- Y<sub>2</sub>BiO<sub>2</sub> [I4/mmm], dilute In solute: r2SCAN (remark: it replaces Bi) E<sub>sol</sub> at the solubility limit 0.45 eV, ΔV -0.2 Å³ per solute atom
- tetragonal Hf<sub>3</sub>Te<sub>2</sub> (001)/tetragonal ditantalum silicide (211): r²SCAN+rVV10 ideal work of separation (W<sub>sep</sub>) 0.96 J/m², shortest interatomic distance across the interface 2.65 Å, work function of Hf<sub>3</sub>Te<sub>2</sub> minus that of Ta<sub>2</sub>Si -0.41 eV
- CuGaSeS [Cc]: r2SCAN B/G 2.16, longitudinal wave speed c<sub>L</sub> 4.97 km/s, shear wave velocity 2.66 km/s, average sound velocity 2.97 km/s, Debye temperature θ<sub>D</sub> 325 K, minimum lattice thermal conductivity 0.77 W/m-K
- GdCrO<sub>3</sub> (gadolinium chromite) [Pnma]: r²SCAN+U magnetic moment per atom 0.0 μB per atom
- hexagonal tantalum disilicide (0001) on an orthorhombic Ag2BaSnSe4(010) substrate: r²SCAN+rVV10 with HSE06 band edges (remark: this method failed a lab check: a barrier's change between two metals on one substrate) Schottky barrier to the conduction band 0.640 eV, Schottky barrier to the valence band 0.232 eV
- Zr<sub>4</sub>V<sub>2</sub>C<sub>3</sub> [P31m]: SevenNet-l3i5 (machine-learned potential) lowest optical phonon frequency at Γ (imaginary shown as negative) 148.0 cm^-1
- SrSc2Se4 [Cmcm]: r²SCAN+rVV10 splitting of the top two valence bands 0.00 eV
- IrSiTe [P2<sub>1</sub>/c], at 300 K: r2SCAN phonon thermal conductivity 27 W/m-K, isotopically pure κ<sub>ph</sub> 28 W/m-K, lattice thermal conductivity including grain-boundary scattering (100 nm grains) 11 W/m-K, lattice thermal diffusivity 14 mm²/s, isochoric heat capacity per unit volume 1.92 MJ/(m³ K), heat-capacity-weighted relative anharmonic linewidth (% of phonon frequency) 0.41
- Hf0.733Ti0.267N [Fm-3m], random alloy: r2SCAN ΔH<sub>f</sub> -1.9 eV atom⁻¹
- Ca<sub>2</sub>RhP [R3m]: r²SCAN+rVV10 volume per atom 26 Å³/atom
- MgRhCuGa [Pmmm]: r2SCAN Bader partial charge averaged over Mg sites 1.60 e, Bader partial charge averaged over Rh sites -1.25 e, Bader partial charge averaged over Cu sites -0.56 e, Bader partial charge averaged over Ga sites 0.21 e
- KTbS2 [R-3m], K vacancy: r²SCAN+rVV10 with HSE06 band edges (remark: further charges may be stable) unpaired electron number in the q = +1 state 0.00, unpaired electron number in the q = 0 state 1, unpaired electron number in the q = -1 state 0.00
- Hf2Se3S [P-3m1], holes: r²SCAN+SOC (remark: The undoped crystal's own electrons and holes change the coefficient by 10 μV/K or more up to 10¹⁹ per cm³ at 900 K, and the second set's often at heavier doping and lower temperature too. Those values hang on the gap, and on giving electrons and holes the same relaxation time. r2SCAN usually makes a gap too narrow. HSE06 gives these bands a gap of 1.05 eV) maximum power factor divided by relaxation time at 300 K 9.9 ×10¹⁰ W/(m K² s), maximum power factor divided by relaxation time at 600 K 25 ×10¹⁰ W/(m K² s), maximum power factor divided by relaxation time at 900 K 42 ×10¹⁰ W/(m K² s)
- 4H-zinc(II) selenide: r2SCAN powder d<sub>eff</sub> 13.1 pm/V, largest second-harmonic generation d coefficient for all-parallel polarisations 25.4 pm/V, Miller δ 0.085 pm/V
- Fe<sub>2</sub>Ti<sub>2</sub>O<sub>7</sub> [C2/m], (111) surface: r²SCAN+U surface ionization potential 6.9 eV
- Li<sub>2</sub>BiS<sub>3</sub> [P-1]: r2SCAN m<sub>e</sub>* (7° from [100]) 0.13 m0, conduction-band effective mass 15° off the ac-plane normal 3.8 m0, electron effective mass along a direction 7° from the reciprocal axis c* 10 m0
- MgInRhO<sub>4</sub> [P4<sub>1</sub>22]: r2SCAN energy above the ground-state hull 18 meV/atom, cohesive energy E<sub>c</sub> 4.80 eV atom⁻¹, D<sub>calc</sub> 6.11 g/cm³
- Ba<sub>3</sub>Si<sub>2</sub>N<sub>4</sub> [Imma]: r2SCAN real part of the dielectric constant at a wavelength of 633 nm 3.1, imaginary part of the relative permittivity at 633 nm 1.5
- Y<sub>2</sub>Zn<sub>2</sub>Al<sub>3</sub> [Cmcm]: r2SCAN unscreened Drude plasma frequency ħω_p 3.31 eV, minimum Drude plasma frequency over polarization directions 2.50 eV, energy of the lowest plasmon mode 13.70 eV, α<sub>s</sub> (opaque sample) 43 %, visible light transmittance of a 10 nm film 18 %, width of the hyperbolic frequency range 0.00 eV
- AuGa<sub>5</sub>Te<sub>8</sub> [C2]: HSE06+SOC undoped electrical conductivity over relaxation time at 300 K 0.00014 ×10¹⁸ per Ω m s, undoped electrical conductivity over relaxation time at 600 K 0.034 ×10¹⁸ per Ω m s, undoped electrical conductivity over relaxation time at 900 K 0.30 ×10¹⁸ per Ω m s
- WCo<sub>2</sub>B<sub>4</sub> [Immm]: r2SCAN CIELAB lightness 80, colour parameter a* -1, CIELAB b* (+ yellow, − blue) 6, metric chroma C*<sub>ab</sub> 6
- Cu<sub>2</sub>InGaTe<sub>2</sub>Se<sub>2</sub> [C2], N incorporated on the Se sublattice, in the growth that favours it most: r²SCAN+rVV10 with HSE06 band edges charge-state 0 formation energy (E<sub>F</sub> at the VB maximum) 2.59 eV, charge-state -1 formation energy (E<sub>F</sub> at the VB maximum) 2.62 eV
- Zr<sub>4</sub>ZnCdS [P-1]: r2SCAN mean density of states in a window of roughly ±0.4 eV centred on E<sub>F</sub> 0.817 states/eV per atom
- WMoTe<sub>4</sub> [Cm], temperature: 600, bands: hse06, carriers: holes, doping: 19: AMSET without the carriers' screening of phonons (r²SCAN's bands fitted to HSE06's, with spin-orbit coupling) p-type Seebeck coefficient S (10¹⁹ cm⁻³, 600 K, AMSET) 394 uV/K, maximum p-type power factor at 600 K from AMSET 24.1 μW/(cm K²), maximum p-type power factor along the best axis at 600 K from AMSET 39.1 μW/(cm K²), ratio of the maximum p-type power factor along the best axis to the worst-axis power factor at the same carrier concentration (AMSET, 600 K) 38.6, figure of merit zT at 600 K and optimal hole doping, using an assumed value of κ<sub>l</sub> 1.14